At the r2SCAN level, Cu₂Hf (space group P6/mmm, #191) (+0.75% biaxial strain in the (0001) plane) shows a strain normal to the (0001) plane of -0.745 %.